Simulation summary

compound  space group  functional  result
SnMoS4  P-3m1  rev-vdW-DF2  cell volume V 120.9 Å³; number of atoms in the cell 6; volume per atom 20.15 Å³
Mg2Au3Zn3  Amm2  PET-MAD-S 1.6 (machine-learned potential)  cell volume V (16 atoms) 268.5 Å³; volume per atom 16.78 Å³
Mg2Cd3Te5  I-4m2  PET-MAD-S 1.6 (machine-learned potential)  cell volume V 691.1 Å³; number of formula units Z 2
Hf3NbO8  P-4m2  MACE-MPA-0 (machine-learned potential)  cell volume V (12 atoms) 134.2 Å³